* AsLa3O7 in C2/m, No. 12: r2SCAN energy above the ground-state hull 0.0 meV per atom, E_coh 6.27 eV/atom, crystallographic density Dx 5.44 g/cm^3
* BiMnNaSe3 in P21/m, No. 11: r²SCAN+rVV10 energy above the ground-state hull 60 meV per atom, E_coh 3.36 eV/atom, crystallographic density Dx 5.33 g/cm^3, spin-orbit-corrected formation energy per atom -0.774 eV/atom
* AgBa4O12Ta3 in Im-3m, No. 229: r2SCAN energy above the ground-state hull 82 meV per atom, E_coh 6.44 eV/atom, crystallographic density Dx 7.93 g/cm^3, spin-orbit-corrected formation energy per atom -2.987 eV/atom
* Ca2MnO8Ta2 in C2/c, No. 15: r²SCAN+U energy above the ground-state hull 78 meV per atom, crystallographic density Dx 6.33 g/cm^3, spin-orbit-corrected formation energy per atom -3.117 eV/atom
* Br3PdS in C2/c, No. 15: r²SCAN+rVV10 energy above the ground-state hull 75 meV per atom, E_coh 2.60 eV/atom, crystallographic density Dx 4.44 g/cm^3
* GdP2RbS6 in P-1, No. 2: r²SCAN+rVV10 energy above the ground-state hull 0.0 meV per atom, E_coh 4.20 eV/atom, crystallographic density Dx 3.41 g/cm^3
* (C10H10N2)(C4O4) in P-1, No. 2: r²SCAN+rVV10 energy above the ground-state hull 284 meV per atom, E_coh 5.28 eV/atom, crystallographic density Dx 1.64 g/cm^3
* CaCu2O2 in I41/amd, No. 141: r2SCAN energy above the ground-state hull 71 meV per atom, E_coh 4.65 eV/atom, crystallographic density Dx 5.07 g/cm^3